DFT results

Q: What does HSE06+D3 give for AgHg₂GaSe₄ [#121]?
A: The total spin moment is 0.00 μB per formula unit.

Q: What does PBE give for Co₃In₂ [#164] (remark: not the ground state)?
A: The total spin moment is 3.85 μB per formula unit.

Q: What does r2SCAN give for Ag₂Sc₂PuS₆ [#12]?
A: The total spin moment is 0.00 μB per formula unit.

Q: What does LDA give for Co₂PdNi [#65] (remark: another spin order may be lower)?
A: The total spin moment is 4.52 μB per formula unit.

Task: estimate the rVV10 result for VTiS₃Se [#156] (remark: another spin order may be lower).
Answer: total spin moment 0.91 μB per formula unit

Task: estimate the r2SCAN result for CoPdBe [#107].
Answer: total spin moment 1.68 μB per formula unit

Task: estimate the r2SCAN result for Sc₂Mn₄Zn₃C₃ [#15].
Answer: total spin moment 0.00 μB per formula unit

Task: estimate the r2SCAN+U+rVV10 result for Li₂SnV₃O₈ [#9] (remark: the magnetic order is undecided).
Answer: total spin moment 5.00 μB per formula unit

Task: estimate the r2SCAN result for Sr₁₂Lu₂₃BiO₄₈ [#8].
Answer: total spin moment 0.00 μB per formula unit

Task: estimate the r2SCAN result for Ra₂ZnWO₆ [#186].
Answer: total spin moment 0.00 μB per formula unit

Task: estimate the r2SCAN+U result for Y₂MgSiO₆ [#36].
Answer: total spin moment 0.00 μB per formula unit

Task: estimate the WC result for LiMgPdSn-type MnCoNiAl.
Answer: total spin moment 4.68 μB per formula unit

Task: estimate the HSE06 result for Rh₂B [#136].
Answer: total spin moment 0.9 μB per formula unit

Q: What does r2SCAN give for TiP₃O₉ [#9] (remark: the magnetic order is undecided)?
A: The total spin moment is 1.00 μB per formula unit.

Task: estimate the r2SCAN result for ZnW3N6 [P63/mmc].
Answer: total spin moment 0.00 μB per formula unit

Task: estimate the r2SCAN result for V2OsBe [Ama2].
Answer: total spin moment 0.00 μB per formula unit

Q: What does r2SCAN+U give for CuMoO₄-III?
A: The total spin moment is 0.00 μB per formula unit.

Task: estimate the r2SCAN result for BaInNb₂N₅ [#19].
Answer: total spin moment 0.00 μB per formula unit

Task: estimate the r2SCAN result for Hf3Al4C6 [R-3m].
Answer: total spin moment 0.00 μB per formula unit

Task: estimate the HSE12s result for UAsS [#129].
Answer: total spin moment 2.64 μB per formula unit

Task: estimate the r2SCAN result for Sr₄BeSi₃B₂O₁₄ [#1].
Answer: total spin moment 0.00 μB per formula unit

Q: What does PBEsol give for MnFe₃PtNi₃ [#115]?
A: The total spin moment is 0.20 μB per formula unit.

Task: estimate the r2SCAN result for CaB₂C₆ [#42].
Answer: total spin moment 0.00 μB per formula unit

Q: What does r2SCAN give for Ti₈CoNi₉Sn₈ [#111]?
A: The total spin moment is 0.00 μB per formula unit.